Computed values

Calculations on intermetallic Y7Pd8PtBi8 (space group R3m) with r2SCAN yield a total magnetic moment per formula unit of 0.00 μB.